Calculated properties

Q: What does r2SCAN with HSE06 band edges give for a Zn vacancy ($\mathrm{V_{Zn}}$) in ZnGa$_2$O$_4$ spinel?
A: The E$_{ZPL}$ (electron capture, initial charge -1) is 2.45 eV, the Franck-Condon shift d$_{FC}$ for capture of an electron by a center of charge -1 is 1.06 eV, the average phonon energy ⟨ħω⟩ for electron trapping at a defect of charge -1 is 61 meV, the lower bound to the Huang-Rhys S factor for electron capture at a centre in charge state -1 is 17.4, the configuration-coordinate crossing-point barrier for electron capture by the -1 charge state is 0.46 eV and the peak emission energy E$_{em}$ for electron capture at charge -1 (if radiative) is 1.39 eV.

Task: estimate the r2SCAN with HSE06 band edges result for F on O's site in Cs3IO5 [Cmcm] (site 8g at 0.19 0.75 0.25).
Answer: E$_{ZPL}$ (electron capture, initial charge +1) 2.32 eV and configuration-coordinate crossing-point barrier for electron capture by the +1 charge state 0.03 eV

Task: estimate the r2SCAN with HSE06 band edges result for F replacing O ($\mathrm{F_{O}}$) in fergusonite LaNbO$_4$ (8f (0.15, 0.29, 0.66)).
Answer: 0–0 transition energy for hole capture starting from charge state 0 4.18 eV, lattice reorganization energy λ (h⁺ capture, initial q = 0) 0.96 eV, ⟨ħω⟩ (h⁺ capture, initial q = 0) 72 meV, lower bound on the Huang–Rhys factor S for hole capture in charge state 0 13.3 and free-to-bound emission peak (radiative hole capture, initial q = 0) 3.22 eV

Q: What does r2SCAN with HSE06 band edges give for an O vacancy ($\mathrm{V_{O}}$) in Y$_4$Si$_2$O$_7$S$_3$ [I4$_1$/amd, no. 141] (atomic position 32i: 0.12, 0.11, 0.04) (remark: further charges may be stable)?
A: The 0–0 transition energy for hole capture starting from charge state +1 is 1.96 eV.

Task: estimate the r2SCAN with HSE06 band edges result for a Rb vacancy ($\mathrm{V_{Rb}}$) in Rb$_2$Na$_3$ReO$_6$ [C2/m, no. 12].
Answer: E$_{ZPL}$ (electron capture, initial charge 0) 2.02 eV, Franck-Condon shift d$_{FC}$ for capture of an electron by a center of charge 0 1.44 eV, average phonon energy ⟨ħω⟩ for electron trapping at a defect of charge 0 48 meV, lower bound to the Huang-Rhys S factor for electron capture at a centre in charge state 0 30.3 and configuration-coordinate crossing-point barrier for electron capture by the 0 charge state 0.06 eV

Q: What does r2SCAN with HSE06 band edges give for interstitial Zn in α-quartz SiO2 [P3221] (remark: further charges may be stable)?
A: The 0–0 transition energy for hole capture starting from charge state +1 is 4.55 eV, the lattice reorganization energy λ (h⁺ capture, initial q = +1) is 2.02 eV, the free-to-bound emission peak (radiative hole capture, initial q = +1) is 2.53 eV and the emission FWHM at 300 K for hole capture in charge state +1 is 0.90 eV.

Q: What does hybrid DFT (HSE06) give for interstitial Ti in Si2(CN2)N2 [Aea2]?
A: The E$_{ZPL}$ (electron capture, initial charge +1) is 2.94 eV, the Franck-Condon shift d$_{FC}$ for capture of an electron by a center of charge +1 is 1.71 eV, the average phonon energy ⟨ħω⟩ for electron trapping at a defect of charge +1 is 55 meV, the lower bound to the Huang-Rhys S factor for electron capture at a centre in charge state +1 is 31.3, the configuration-coordinate crossing-point barrier for electron capture by the +1 charge state is 0.22 eV and the peak emission energy E$_{em}$ for electron capture at charge +1 (if radiative) is 1.22 eV.

Task: estimate the r2SCAN with HSE06 band edges result for O vacancy in Au2O3 [Fdd2] (site 8a at 0 0 0.06).
Answer: 0–0 transition energy for hole capture starting from charge state -1 1.95 eV, lattice reorganization energy λ (h⁺ capture, initial q = -1) 0.08 eV, free-to-bound emission peak (radiative hole capture, initial q = -1) 1.87 eV and emission FWHM at 300 K for hole capture in charge state -1 0.15 eV

Q: What does r2SCAN with HSE06 band edges give for N replacing S ($\mathrm{N_{S}}$) in Cd$_5$OS$_4$ [I-4m2, no. 119] (Wyckoff 4f, x = 0, y = 0.5, z = 0.66)?
A: The E$_{ZPL}$ (electron capture, initial charge 0) is 0.93 eV, the Franck-Condon shift d$_{FC}$ for capture of an electron by a center of charge 0 is 0.45 eV, the average phonon energy ⟨ħω⟩ for electron trapping at a defect of charge 0 is 31 meV, the lower bound to the Huang-Rhys S factor for electron capture at a centre in charge state 0 is 14.3, the configuration-coordinate crossing-point barrier for electron capture by the 0 charge state is 0.13 eV and the peak emission energy E$_{em}$ for electron capture at charge 0 (if radiative) is 0.48 eV.

Q: What does r2SCAN with HSE06 band edges give for a S-on-Ga antisite defect ($\mathrm{S_{Ga}}$) in monoclinic Ga$_2$S$_3$ (4a (0, 0.07, 0)) (remark: further charges may be stable)?
A: The E$_{ZPL}$ (electron capture, initial charge 0) is 1.94 eV, the Franck-Condon shift d$_{FC}$ for capture of an electron by a center of charge 0 is 0.58 eV, the average phonon energy ⟨ħω⟩ for electron trapping at a defect of charge 0 is 31 meV, the lower bound to the Huang-Rhys S factor for electron capture at a centre in charge state 0 is 18.7, the configuration-coordinate crossing-point barrier for electron capture by the 0 charge state is 0.80 eV and the peak emission energy E$_{em}$ for electron capture at charge 0 (if radiative) is 1.36 eV.

Task: estimate the hybrid DFT (HSE06) result for Ni on Mo's site in 2H-MoS2 [P63/mmc] (remark: The perfect crystal gains by a distortion that a defect or a carrier set off in another calculation, so it is probably unstable at 0 K, and these numbers are for the undistorted form).
Answer: E$_{ZPL}$ (electron capture, initial charge 0) 0.82 eV, Franck-Condon shift d$_{FC}$ for capture of an electron by a center of charge 0 0.07 eV, peak emission energy E$_{em}$ for electron capture at charge 0 (if radiative) 0.75 eV and spectral width of the emission at T = 300 K (e⁻ capture, initial q = 0) 0.14 eV

Q: What does r2SCAN with HSE06 band edges give for a Ge vacancy ($\mathrm{V_{Ge}}$) in Y$_3$CuGeSe$_7$ [P6$_3$, no. 173] (remark: further charges may be stable)?
A: The E$_{ZPL}$ (electron capture, initial charge +1) is 1.12 eV, the Franck-Condon shift d$_{FC}$ for capture of an electron by a center of charge +1 is 0.43 eV, the average phonon energy ⟨ħω⟩ for electron trapping at a defect of charge +1 is 16 meV, the lower bound to the Huang-Rhys S factor for electron capture at a centre in charge state +1 is 26.4, the configuration-coordinate crossing-point barrier for electron capture by the +1 charge state is 0.28 eV and the peak emission energy E$_{em}$ for electron capture at charge +1 (if radiative) is 0.70 eV.